{"compound": "interface between Nb3Ge and Si(110)", "method": "r²SCAN with HSE06 band edges", "electron barrier [eV]": 0.47, "hole barrier [eV]": 0.65}
{"compound": "HfMo2 on ZnO(000-1)", "method": "r²SCAN with HSE06 band edges", "remark": "this method failed its lab check", "electron barrier [eV]": 0.03, "hole barrier [eV]": 2.47}
{"compound": "single-layer MoSSe (Se side down)/Zr(0001) interface", "method": "r²SCAN+rVV10 with HSE06 band edges", "remark": "this method failed a lab check: a barrier's change between two contacts, against spectra", "electron barrier [eV]": 0.679, "hole barrier [eV]": 1.269}
{"compound": "interface between CaMg2 and 4H-SiC(0001)", "method": "r²SCAN with HSE06 band edges", "remark": "this method failed its lab check", "electron barrier [eV]": 1.21, "hole barrier [eV]": 1.92}
{"compound": "interface between Re2P and c-BN(001)", "method": "r²SCAN with HSE06 band edges", "remark": "this method failed its lab check", "electron barrier [eV]": 2.85, "hole barrier [eV]": 2.93}
{"compound": "hexagonal Zr(0001) on top of orthorhombic AlInN2(010) [wurtzite (10-10)]", "method": "r²SCAN+rVV10 with HSE06 band edges", "remark": "this method failed a lab check: a barrier's change between two metals on one substrate", "electron barrier [eV]": 0.80, "hole barrier [eV]": 1.72}
{"compound": "amorphous Hf0.9Tb0.1O1.95 gate dielectric on single-layer WSe2", "method": "r²SCAN with hybrid band edges", "remark": "a learned potential made the glass; this method failed its lab check; 4f levels left out", "electron barrier [eV]": 1.515, "hole barrier [eV]": 2.712}
{"compound": "interface between Mo and AlGaSb2(110)", "method": "r²SCAN with HSE06 band edges", "remark": "this method failed a lab check: a barrier's change between two contacts on one III–V crystal; this method failed a lab check: a barrier's change between two nitrides or other such compounds on Si or Ge", "electron barrier [eV]": 0.31, "hole barrier [eV]": 0.54}